Calculated properties

Crystal	Symmetry	Theory	Result
orthorhombic PtKCsS2	Imm2, orthorhombic	r2SCAN+rVV10 shifted to the HSE06 gap	calculated optical absorption onset relative to E_g 0.63 eV; lowest photon energy with direct absorption coefficient α_dir ≥ 10 μm⁻¹ 3.52 eV; linear absorption coefficient (direct transitions, 589 nm) 0.00 per μm; η_max of an ideal 0.5 μm thick solar cell (direct transitions only) 3.5 %
triclinic C16H16Cl2N2O3	P-1, triclinic	r2SCAN+rVV10 shifted to the HSE06 gap	calculated optical absorption onset relative to E_g 0.03 eV; lowest photon energy with direct absorption coefficient α_dir ≥ 10 μm⁻¹ 3.63 eV; linear absorption coefficient (direct transitions, 589 nm) 0.00 per μm